When BaSrPdIn (R3m, No. 160) is calculated with r2SCAN+rVV10, the states at the Fermi level is 0.81 per eV per atom.

We ran r2SCAN on NiGeO$_{4}$ (P2/m, No. 10) (non-spin-polarized) and found that its volume is 8.9 Å³/atom.

When MnAu$_{5}$Zn$_{4}$ (P4/mmm, No. 123) is calculated with r2SCAN, the elastic constant (C11) is 140 GPa, the elastic constant (C12) is 128 GPa, the elastic constant (C13) is 128 GPa, the elastic constant (C33) is 143 GPa, the elastic constant (C44) is 54.3 GPa and the elastic constant (C66) is 56.0 GPa.

We ran r2SCAN on MnCr$_{2}$Se$_{2}$S$_{2}$ (F$\bar{4}$3m, No. 216) and found that its rms displacement along one axis at 298 K (Mn) is 0.093 Å, its rms displacement along one axis at 298 K (Cr) is 0.080 Å, its rms displacement along one axis at 298 K (Se) is 0.085 Å and its rms displacement along one axis at 298 K (S) is 0.085 Å.

When C6H3KN2O4 (Cc) is calculated with r2SCAN+rVV10, the mean Bader charge (K) is 0.90 e, the mean Bader charge (C) is 0.97 e, the mean Bader charge (O) is -1.26 e, the mean Bader charge (N) is -1.27 e and the mean Bader charge (H) is 0.30 e.

When valence-band holes in CaZrO$_{3}$ (Cmcm, No. 63) is calculated with r2SCAN + SOC, the Seebeck coefficient at 600 K (doping 1e+18 per cm³) is 827 μV/K, the Seebeck coefficient at 600 K (doping 1e+19 per cm³) is 629 μV/K, the Seebeck coefficient at 600 K (doping 1e+20 per cm³) is 431 μV/K and the Seebeck coefficient at 600 K (doping 1e+21 per cm³) is 242 μV/K.

When bismuth replacing titanium (site 3 of 3) in Hf$_{2}$ZrTi$_{3}$N$_{6}$ (Cm, No. 8) (doped with 11.1% bismuth) is calculated with optPBE-vdW, the density of states within about 0.4 eV of the Fermi level is 0.367 states/eV per atom.

We ran r2SCAN + SOC on Bi2MgTe4 (R-3m) (remark: The undoped crystal's own electrons and holes change the coefficient by 10 μV/K or more up to 10¹⁹ per cm³ at 600 K and up to 10²⁰ at 900 K, and the second set's often at heavier doping and lower temperature too. Those values, of which some even have their sign reversed, hang on the gap, and on giving electrons and holes the same relaxation time. r2SCAN usually makes a gap too narrow. HSE06 gives these bands a gap of 0.32 eV) and found that its undoped Seebeck coefficient with scattering by density of states (300 K) is -257 μV/K, its undoped Seebeck coefficient with scattering by density of states (600 K) is -151 μV/K and its undoped Seebeck coefficient with scattering by density of states (900 K) is -113 μV/K.